First-principles data

| Compound | Symmetry | Method | Result |
|---|---|---|---|
| Mo2Ni | I4/mcm | vdW-DF | unit cell volume 176.1 Å³; number of formula units Z 4; volume per atom 14.68 Å³ |
| La3N2Se | C2/m | GGA-PBEsol | unit cell volume 249.3 Å³; number of formula units Z 2; volume per atom 20.77 Å³ |
| Pb3TiO5 | I4/mcm | GGA-PBEsol | unit cell volume 550.6 Å³; number of atoms in the cell 36 |
| MnNi3Se2S2 | Cmm2 | SevenNet-l3i5 (machine-learned potential) | unit cell volume 282.2 Å³; number of formula units Z 2 |
| ordered SnSe0.5Te0.5 | R-3m | GGA-PBE | unit cell volume (hexagonal axes) 368.4 Å³; number of atoms in the cell 12 |
| TaMoCr2C2 | Pm | GGA-PBEsol | unit cell volume (Z = 1) 67.60 Å³ |
| Nb2VMoSe6 | P6_3/mcm | r²SCAN | unit cell volume 411.8 Å³; number of atoms in the cell 20 |
| GePb5C2 | Pmm2 | LAK | unit cell volume (Z = 1) 232.4 Å³ |
| CuPt-ordered GaSb0.5As0.5 | - | r²SCAN+rVV10 | unit cell volume (hexagonal axes, 12 atoms) 305.6 Å³ |
| Cu3Sn | Pm-3m | GGA-PBEsol | unit cell volume 55.40 Å³; number of formula units Z 1 |
| Co4NiPtCu2 | P2/m | PET-OMat-S (machine-learned potential) | unit cell volume 94.75 Å³; number of formula units Z 1 |
| CuCdSi3As5 | Pna2_1 | r²SCAN+rVV10 | unit cell volume (Z = 4) 866.0 Å³ |
| ordered InAs0.5Sb0.5 | P4/nmm | r²SCAN | unit cell volume 214.1 Å³; number of atoms in the cell 8 |
| ZnTe | P4_2/mnm | r²SCAN | unit cell volume (8 atoms) 240.7 Å³ |
| ordered CaIn0.5Ga0.5 | P4/mmm | r²SCAN | unit cell volume 105.0 Å³; number of atoms in the cell 4; volume per atom 26.24 Å³ |
| In4Sn4SbP3 | P-43m | r²SCAN | unit cell volume 341.3 Å³; number of atoms in the cell 12; volume per atom 28.44 Å³ |